Calculated properties

TiAu4Zn3 [I41/amd, tetragonal] by DFT (PBEsol) → cell volume per atom 15.7 Å³/atom
In2AlPAs2 [Pm, monoclinic], [001] axis strained uniaxially by -1% by DFT (r2SCAN) → cell volume per atom 25.5 Å³/atom
MgHg2S2Se [Cmc21, orthorhombic] by DFT (r2SCAN) → cell volume per atom 26.0 Å³/atom
NiAs-type MgPo [P63/mmc] by DFT (r2SCAN) → cell volume per atom 28.9 Å³/atom